Calculated properties

According to r²SCAN+U with independent particles and HSE06's gap, at 589 nm, ordered Ba<sub>0.5</sub>Sr<sub>0.5</sub>Fe<sub>2</sub>O<sub>4</sub> [P-31m] (gap: HSE06, wavelength: 589, thickness: 200) has a refractive index at 589 nm (for photon energies below the direct gap) of 2.01 and a refractive-index anisotropy Δn at 589 nm (when below the direct energy gap) of 0.031.